DFT results

NiAs-type aluminum arsenide by GFN1-xTB (tight binding) (remark: doubtful: it relaxed to a cell whose proportions differ from the given one's by over 8%) => relative energy vs. the sphalerite-type polymorph -41.02 meV/atom